DFT results

monoclinic OsK2Rb2O4 (C2/m) by r2SCAN shifted to the HSE06 gap → calculated absorption edge offset above E_g 0.12 eV, lowest photon energy with direct absorption coefficient α_dir ≥ 10 μm⁻¹ 4.43 eV, α_dir(589 nm) 0.00 per μm, ideal solar cell efficiency η (thickness L = 0.5 μm, direct absorption) 5.1 %
monoclinic YSbS3 (P21/m), Sb monovacancy (V_Sb), in the growth that favours it most by r2SCAN+rVV10 with HSE06 band edges → formation energy at the VBM for charge state +3 1.47 eV, formation energy at the VBM for charge state +1 0.91 eV, formation energy at the VBM for charge state 0 1.92 eV, formation energy at the VBM for charge state -1 2.30 eV, formation energy at the VBM for charge state -3 3.05 eV